Computed values

YbPo in Fm-3m, no. 225 / DFT-r2SCAN / computed band-gap energy: 0.00 eV
Pb5Te in Imm2, no. 44 / DFT-r2SCAN / computed band-gap energy: 0.00 eV
Ba2PdZn4Si3 in P-4m2, no. 115 / DFT-r2SCAN / principal component of the electric field gradient at the barium site: -3.20 ×10²¹ V/m² / EFG asymmetry parameter η at the Ba site: 0.56 / modulus of the barium nuclear quadrupole coupling e²Qq/h: 18.3 MHz / highest-frequency Ba NQR line: 9.59 MHz / principal component of the electric field gradient at the palladium site: 11.4 ×10²¹ V/m² / EFG asymmetry parameter η at the Pd site: 0.00
Co5Ni6Rh in Cmmm / r2SCAN+SOC / μ₀M_spin: 1.34 T
RbK2PaI8 in P2/m, no. 10 / r2SCAN+rVV10 / distance between the nearest protactinium and iodine atoms: 2.94 Å / distance between the nearest potassium and iodine atoms: 3.34 Å / distance between the nearest rubidium and iodine atoms: 3.63 Å
PrAuBi2 in P4/nmm, no. 129 / r2SCAN+rVV10 / imaginary part of the dielectric constant due to interband transitions at 3 eV: 14 / imaginary part of the dielectric constant due to interband transitions at 5 eV: 6.1
ScAs/Si (111) Schottky junction / r2SCAN with HSE06 band edges (remark: this method failed its lab check) / φ_Bn: 0.08 eV / φ_Bp: 1.04 eV
YAgMnCl6 in P-31c / DFT-HSE06 / highest Mn on-site moment magnitude within atom-centered spheres: 4.50 Bohr magnetons
PbSe in P21/m, at 1.5 GPa / DFT-HSE06 / computed band-gap energy: 0.69 eV [measured: PbSe (phase not stated) at ambient pressure: band gap 0.27 eV (300 K, direct, at L point)]
Mg2In8Sn in C2/m / DFT-r2SCAN / free-carrier plasma energy without interband screening: 6.51 eV / minimum unscreened plasma energy over polarizations: 6.03 eV / lowest plasmon excitation energy: 11.36 eV / localized surface plasmon resonance quality factor −ε_1/ε_2 at 633 nm: 1.7 / α_s (opaque sample): 14 % / visible light transmission (VLT) through a 10 nm film: 16 %
YCo2Si2 in I4/mmm, no. 139, at 20 gigapascals / r2SCAN+rVV10 / DOS near E_F (about ±0.2 eV): 0.414 states/eV per atom
CsAgBiF6 in P1, no. 1 / DFT-r2SCAN / hull distance: 81 meV per atom / E_coh: 3.47 eV/atom / mass per unit volume: 5.60 g/cm^3 / E_form (SOC): -2.179 eV/atom
SrCl2 (110) [Fm-3m]/Si2CN4 (100) [Aea2] stack / r2SCAN+rVV10 with HSE06 band edges / hole barrier from SrCl2 into Si2CN4: -1.40 eV / electron barrier from Si2CN4 into SrCl2: -0.522 eV
BaAsSe3 in P21/c, N on Se's site, site 4e at 0.13 0.19 0.95, in the growth that favours it most / r2SCAN+rVV10 with HSE06 band edges / formation energy (charge +1, Fermi level at VBM): 2.98 eV / formation energy (charge 0, Fermi level at VBM): 3.74 eV / formation energy (charge -1, Fermi level at VBM): 4.61 eV
ZnTa2(P2O7)3 in P21/c, neutral P vacancy, site 4e at 0.18 0.6 0.34, P-rich / DFT-r2SCAN / defect formation energy without geometry optimisation: 16.18 eV / ΔM_tot: 1 Bohr magnetons
Hf2GeSb3 in P-4m2, no. 115 / PET-OMat-S (machine-learned potential) / lowest zone-center optical phonon frequency (negative if imaginary): 66.39 cm⁻¹
Sc7Zr2S11 in P-1, no. 2 / r2SCAN+rVV10 / enthalpy of formation: -2.14 eV/atom
ScIrCuSn in F-43m / DFT-r2SCAN / plasma frequency ω_p: 4.96 eV / root-mean-square Fermi velocity: 5.72 ×10⁵ m/s / figure of merit ρ_0λ: 11.8 ×10⁻¹⁶ Ω m²
β-CdTeO3 / PBE+D3 / computed minimum direct band gap: 2.71 eV
SnTa2O6 in C2/c, no. 15 / DFT-r2SCAN / lattice vibrational free energy at 50 K: 64 meV per atom / lattice vibrational free energy at 100 K: 62 meV per atom / lattice vibrational free energy at 200 K: 52 meV per atom / lattice vibrational free energy at 298 K: 33 meV per atom / lattice vibrational free energy at 600 K: -59 meV per atom / lattice vibrational free energy at 1000 K: -237 meV per atom
P6422 TaSi2(10-10) on P212121 KAs(001) / r2SCAN+rVV10 with HSE06 band edges (remark: this method failed a lab check: a barrier's change between two metals on one substrate) / φ_Bn: 0.31 eV / φ_Bp: 1.04 eV
BaBi6O4(PO4)4 in P-1, no. 2 / DFT-r2SCAN / high-frequency dielectric constant ε_∞: 4.15 / ionic permittivity: 33.9 / RI: 2.04 / double refraction: 0.060 / electronic zero-frequency reflectivity R(0): 0.117 / clamped-ion polarisability: 53.2 Å³ per formula unit
VZrCN in R3m, no. 160 / DFT-r2SCAN / lowest zone-center optical phonon frequency (negative if imaginary): 159.1 cm⁻¹
Cl interstitial at the ZrSi2(010)/Si(001) interface, 1.69 x 10^14 cm^-2 / DFT-HSE06 (remark: another sort of site lies lower; the contact is strongly strained; a lone dopant may differ; an idealized interface; the same calculation in r2SCAN failed its lab check) / ΔE for impurity transfer (bulk Si → bulk ZrSi2): -1.37 eV